First-principles data

Fe3CuAl4 [I4/mmm] / r²SCAN / lead of parallel spins over the best other order -162 meV per magnetic atom